DFT results

MgCdZnSe3 [P63mc], at 1.5 GPa by PBEsol → me* 0.11 m0
ordered Ga₀.₄Al₀.₆N [Imm2, orthorhombic], strained +6.75% in shear between [001] and [100] by mBJ → me* 0.30 m0
Mn₂AlO₄ [Pnma, orthorhombic] by r2SCAN+U → me* 1.50 m0
Mg₂TiGeO₆ [C2/m, monoclinic] by r2SCAN (remark: doubtful) → me* 1.29 m0
CaH₂P₂O₇ [C2/c, monoclinic] by r2SCAN → me* 0.54 m0
HgZn5STe3Se2 [Pm] by TASK → me* 0.15 m0
Na6OTe2 [P-3m1] by HSE06 → me* 0.22 m0
C₅H₈NO₃PS [P2₁/c, monoclinic] by r2SCAN+D3(BJ) (remark: doubtful) → me* 8.18 m0
KYMo₂O₈ [Pbcn, orthorhombic] by r2SCAN → me* 3.90 m0
Pb₃STe₂ [Immm, orthorhombic], biaxially strained by -1.5% in the (010) plane by GLLB-SC (remark: doubtful) → me* 0.17 m0
C8H5BF3IO4 [P-1] by r2SCAN+rVV10 → me* 18.00 m0
CaHgBr₂ [R-3m, rhombohedral] by HISS (remark: doubtful) → me* 0.47 m0
NaCl [R3m, rhombohedral], biaxially strained by -3% in the (11-20) plane by PBEsol → me* 0.47 m0
Mg6S5Se [C2/m] by r2SCAN (remark: doubtful) → me* 0.34 m0
Rb₂Ba(CO₃)₂ [R-3m, rhombohedral] by r2SCAN → me* 0.74 m0
B₇NP₆ [I-4m2, tetragonal] by GFN1-xTB (tight binding) → me* 0.45 m0